DFT results

PBEsol gives O$_{4}$Pb$_{3}$ (No. 55) (+1% (001) biaxial strain) an electron band mass of 0.56 m₀. r²SCAN gives Ge$_{6}$N$_{8}$Ra (No. 44) an electron band mass of 0.59 m₀. LDA gives CdMgS$_{2}$ (No. 156) (+2% (10$\bar{1}$0) biaxial strain) an electron band mass of 0.18 m₀. r²SCAN+rVV10 gives K2TcI2Cl4 (C2/m) an electron band mass of 6.30 m₀. PBEsol gives BeCdS$_{4}$Zn$_{2}$ (No. 121) an electron band mass of 0.20 m₀. r²SCAN+U gives FeNiO$_{8}$P$_{2}$ (No. 146) an electron band mass of 2.80 m₀. r²SCAN predicts that As$_{2}$O$_{9}$Zr$_{2}$ (No. 12) has an electron band mass of 4.00 m₀. r²SCAN gives BiLaO$_{3}$ (No. 11) an electron band mass of 1.80 m₀. GLLB-SC predicts that BaS$_{4}$Sr$_{3}$ (No. 123) has an electron band mass of 0.48 m₀. r²SCAN+rVV10 predicts that LiCaUS4 (Imma) has an electron band mass of 31.00 m₀. r²SCAN+U gives F$_{9}$Ni$_{2}$Ra$_{2}$Rb (No. 160) an electron band mass of 11.00 m₀. r²SCAN+D3(BJ) predicts that Ba3Al2O6 (I4/mmm) has an electron band mass of 1.04 m₀. r²SCAN+U gives BaNi(SeO$_{3}$)$_{2}$ (Pnma) an electron band mass of 4.40 m₀. r²SCAN predicts that FrLa$_{2}$LiO$_{4}$ (No. 63) has an electron band mass of 0.74 m₀. r²SCAN gives Mg$_{2}$Zn$_{2}$STe$_{2}$Se (Pm) an electron band mass of 0.19 m₀. r²SCAN+rVV10 predicts that BaCdPSbSr (No. 36) has an electron band mass of 0.24 m₀. rVV10 predicts that InS$_{3}$Si (No. 12) has an electron band mass of 0.52 m₀. r²SCAN+rVV10 predicts that H$_{6}$I$_{2}$MgN$_{2}$ (No. 12) has an electron band mass of 0.32 m₀. r²SCAN+rVV10 predicts that Br$_{6}$GeMgRb$_{2}$ (No. 225) has an electron band mass of 0.34 m₀. r²SCAN+rVV10 predicts that C4H6CdO6 (P-1) has an electron band mass of 5.50 m₀. r²SCAN gives Ag$_{3}$P$_{11}$ (No. 8) an electron band mass of 0.62 m₀. optB88-vdW predicts that CsKWO2F4 (Cm) (remark: doubtful) has an electron band mass of 7.32 m₀. LAK predicts that Al$_{6}$FeHfOs$_{2}$Ti$_{2}$ (No. 44) (remark: doubtful) has an electron band mass of 0.38 m₀. WC predicts that HgSe$_{4}$Zn$_{3}$ (No. 121) has an electron band mass of 0.05 m₀.